DFT results

Task: estimate the r²SCAN+SOC result for p-type carriers in orthorhombic RbPbPS₄ (No. 19).
Answer: Seebeck coefficient at 300 K (doping 1e+18 per cm³) 717 μV/K, Seebeck coefficient at 300 K (doping 1e+19 per cm³) 519 μV/K, Seebeck coefficient at 300 K (doping 1e+20 per cm³) 322 μV/K and Seebeck coefficient at 300 K (doping 1e+21 per cm³) 135 μV/K

Task: estimate the r²SCAN+SOC result for holes in CaB2O(OH)6·2H2O (P-1) (remark: The holes are so heavy that they may hop rather than move in bands, which the calculation assumes).
Answer: Seebeck coefficient at 300 K (doping 1e+18 per cm³) 739 μV/K, Seebeck coefficient at 300 K (doping 1e+19 per cm³) 541 μV/K, Seebeck coefficient at 300 K (doping 1e+20 per cm³) 342 μV/K and Seebeck coefficient at 300 K (doping 1e+21 per cm³) 141 μV/K

Task: estimate the HSE06+SOC result for p-type carriers in tetragonal Cu₂MgSnTe₄ (No. 82).
Answer: Seebeck coefficient at 300 K (doping 1e+18 per cm³) 439 μV/K, Seebeck coefficient at 300 K (doping 1e+19 per cm³) 248 μV/K, Seebeck coefficient at 300 K (doping 1e+20 per cm³) 95 μV/K and Seebeck coefficient at 300 K (doping 1e+21 per cm³) 29 μV/K

Task: estimate the HSE06+SOC result for conduction electrons in tetragonal Cu₄TiS₄ (No. 121).
Answer: Seebeck coefficient at 300 K (doping 1e+18 per cm³) -607 μV/K, Seebeck coefficient at 300 K (doping 1e+19 per cm³) -409 μV/K, Seebeck coefficient at 300 K (doping 1e+20 per cm³) -219 μV/K and Seebeck coefficient at 300 K (doping 1e+21 per cm³) -64 μV/K

Task: estimate the r²SCAN+SOC result for p-type carriers in elpasolite Na₂LiAlH₆.
Answer: Seebeck coefficient at 300 K (doping 1e+18 per cm³) 564 μV/K, Seebeck coefficient at 300 K (doping 1e+19 per cm³) 367 μV/K, Seebeck coefficient at 300 K (doping 1e+20 per cm³) 181 μV/K and Seebeck coefficient at 300 K (doping 1e+21 per cm³) 55 μV/K

Q: What does r²SCAN+SOC give for conduction electrons in orthorhombic ZnSbF₇ (No. 74)?
A: The Seebeck coefficient at 300 K (doping 1e+18 per cm³) is -453 μV/K, the Seebeck coefficient at 300 K (doping 1e+19 per cm³) is -260 μV/K, the Seebeck coefficient at 300 K (doping 1e+20 per cm³) is -97 μV/K and the Seebeck coefficient at 300 K (doping 1e+21 per cm³) is -24 μV/K.

Task: estimate the HSE06+SOC result for conduction electrons in monoclinic calcium peroxide (No. 15).
Answer: Seebeck coefficient at 300 K (doping 1e+18 per cm³) -636 μV/K, Seebeck coefficient at 300 K (doping 1e+19 per cm³) -439 μV/K, Seebeck coefficient at 300 K (doping 1e+20 per cm³) -248 μV/K and Seebeck coefficient at 300 K (doping 1e+21 per cm³) -94 μV/K

Q: What does r²SCAN+SOC give for electrons in LiTcO4·3H2O (P63mc) (remark: The electrons are so heavy that they may hop rather than move in bands, which the calculation assumes)?
A: The Seebeck coefficient at 300 K (doping 1e+18 per cm³) is -892 μV/K, the Seebeck coefficient at 300 K (doping 1e+19 per cm³) is -694 μV/K, the Seebeck coefficient at 300 K (doping 1e+20 per cm³) is -495 μV/K and the Seebeck coefficient at 300 K (doping 1e+21 per cm³) is -296 μV/K.

Task: estimate the HSE06+SOC result for holes in Al5O3N3 (Pmm2).
Answer: Seebeck coefficient at 300 K (doping 1e+18 per cm³) 728 μV/K, Seebeck coefficient at 300 K (doping 1e+19 per cm³) 529 μV/K, Seebeck coefficient at 300 K (doping 1e+20 per cm³) 329 μV/K and Seebeck coefficient at 300 K (doping 1e+21 per cm³) 119 μV/K

Task: estimate the HSE06+SOC result for p-type carriers in triclinic Ca₂MgAl₂Si₃O₁₂ (No. 1) (remark: The holes are so heavy that they may hop rather than move in bands, which the calculation assumes).
Answer: Seebeck coefficient at 300 K (doping 1e+18 per cm³) 806 μV/K, Seebeck coefficient at 300 K (doping 1e+19 per cm³) 608 μV/K, Seebeck coefficient at 300 K (doping 1e+20 per cm³) 409 μV/K and Seebeck coefficient at 300 K (doping 1e+21 per cm³) 208 μV/K

Task: estimate the HSE06+SOC result for p-type carriers in orthorhombic SrY₂GeN₄ (No. 63).
Answer: Seebeck coefficient at 300 K (doping 1e+18 per cm³) 540 μV/K, Seebeck coefficient at 300 K (doping 1e+19 per cm³) 347 μV/K, Seebeck coefficient at 300 K (doping 1e+20 per cm³) 193 μV/K and Seebeck coefficient at 300 K (doping 1e+21 per cm³) 104 μV/K

Task: estimate the r²SCAN+SOC result for p-type carriers in spinel zinc gallate (No. 227).
Answer: Seebeck coefficient at 300 K (doping 1e+18 per cm³) 795 μV/K, Seebeck coefficient at 300 K (doping 1e+19 per cm³) 597 μV/K, Seebeck coefficient at 300 K (doping 1e+20 per cm³) 399 μV/K and Seebeck coefficient at 300 K (doping 1e+21 per cm³) 203 μV/K

Task: estimate the r²SCAN+SOC result for conduction electrons in triclinic TiNbSbO₆ (No. 2).
Answer: Seebeck coefficient at 300 K (doping 1e+18 per cm³) -750 μV/K, Seebeck coefficient at 300 K (doping 1e+19 per cm³) -552 μV/K, Seebeck coefficient at 300 K (doping 1e+20 per cm³) -357 μV/K and Seebeck coefficient at 300 K (doping 1e+21 per cm³) -174 μV/K

Task: estimate the HSE06+SOC result for conduction electrons in rhombohedral BaSr₂(AsO₄)₂ (No. 166).
Answer: Seebeck coefficient at 300 K (doping 1e+18 per cm³) -377 μV/K, Seebeck coefficient at 300 K (doping 1e+19 per cm³) -189 μV/K and Seebeck coefficient at 300 K (doping 1e+20 per cm³) -57 μV/K

Task: estimate the r²SCAN+SOC result for holes in Ca5Ga6O14 (Cmc21) (remark: The holes are so heavy that they may hop rather than move in bands, which the calculation assumes).
Answer: Seebeck coefficient at 300 K (doping 1e+18 per cm³) 725 μV/K, Seebeck coefficient at 300 K (doping 1e+19 per cm³) 526 μV/K, Seebeck coefficient at 300 K (doping 1e+20 per cm³) 329 μV/K and Seebeck coefficient at 300 K (doping 1e+21 per cm³) 135 μV/K

Q: What does r²SCAN+SOC give for p-type carriers in cubic Ba₂YAuO₆ (No. 225)?
A: The Seebeck coefficient at 300 K (doping 1e+18 per cm³) is 720 μV/K, the Seebeck coefficient at 300 K (doping 1e+19 per cm³) is 522 μV/K, the Seebeck coefficient at 300 K (doping 1e+20 per cm³) is 325 μV/K and the Seebeck coefficient at 300 K (doping 1e+21 per cm³) is 143 μV/K.